## Ca5Ga in P4/mmm, (110) surface, 7.9 Å film
DFT-r2SCAN results
DOS within ~0.2 eV of EF: 0.934 states/eV per atom

## GaInSb2 in I-42d, at a temperature of 600 K
r2SCAN+rVV10 results
percentage ratio of third-order to harmonic forces under classical thermal sampling: 26
percentage contribution of four-phonon processes to the scattering of heat-carrying phonons: 26
off-diagonal contribution to lattice thermal conductivity in percent: 2

## C13H14ClNO2S2 in P21
r2SCAN+rVV10 results
C 2p orbital occupancy per atom: 2.7
C 2p-band center vs. VBM (occupied states): -4.94 eV
H 1s orbital occupancy per atom: 0.7
H 1s-band center vs. VBM (occupied states): -5.41 eV
O 2p orbital occupancy per atom: 4.7
O 2p-band center vs. VBM (occupied states): -3.76 eV

## Ga5O7(OH) in P63mc
DFT-r2SCAN results
max. EO coefficient rij: 0.73 pm/V
maximum electro-optic figure of merit n³r: 5.11 pm/V
largest electro-optic n³r normalised to the permittivity along the field: 0.41 pm/V

## Au5AgPd2Hf4 in I4mm, I4mm ordered phase, 10% dissimilar pairs
LAK results
calculated energy gap: 0.0 eV

## Ti4CoNi in P4/mmm
DFT-r2SCAN results
remark: metallic, and in good metals electrons carry most of the heat
K/μ: 2.04
longitudinal sound velocity vL: 6.38 km s⁻¹
speed of sound (transverse waves): 3.48 km s⁻¹
mean sound velocity vm: 3.88 km s⁻¹
Debye characteristic temperature: 474 K
minimal lattice thermal conductivity (k_min): 1.3 W/(m K)

## GaMg2Ba in Cmcm
DFT-r2SCAN results
resistivity × MFP, worst axis: 29.5 ×10⁻¹⁶ Ω m²

## MgBe2P2 in P-3m1, bands: hse06, direction: fastest, kelvin: 300, field: 100, length: 50, alpha: 0.37
ensemble Monte Carlo (on r2SCAN's valleys corrected by HSE06, with an input set by hand) results
remark: with an input chosen by hand, with couplings borrowed from higher states
electron vd,max: 1.77 10⁷ cm/s
E-field to attain 90% of max. electron velocity: 84 kV/cm
electric field at peak electron drift velocity: 120 kV/cm
electron drift velocity reduction from E_peak to 2E_peak: 23 %
electron drift velocity under an applied field of 100 kV/cm: 1.72 10⁷ cm/s
average electron energy at 100 kV/cm: 0.177 eV

## strontium monoaluminate in C2, free carriers (electrons)
r2SCAN + spin-orbit coupling results
S (300 K, doping 1e+18 cm⁻³): -387 uV/K
S (300 K, doping 1e+19 cm⁻³): -198 uV/K
S (300 K, doping 1e+20 cm⁻³): -61 uV/K

## La3NiZn in C2/m
DFT-r2SCAN results
mean net atomic charge of La from Bader analysis: 0.88 e
mean net atomic charge of Ni from Bader analysis: -1.42 e
mean net atomic charge of Zn from Bader analysis: -1.21 e

## Pnma Sb2S3(100) grown on P63/m Si3N4(10-10)
r2SCAN+rVV10 results
work of separation W_sep: 0.87 J m-2
minimum atom–atom distance between film and substrate: 2.05 angstrom
interfacial dipole: -1.78 eV

## Al2Ca2Se5 in P-3m1
DFT (LDA) results
wavenumber of the lowest-lying optical phonon at the Brillouin zone centre (negative if imaginary): 37.26 cm^-1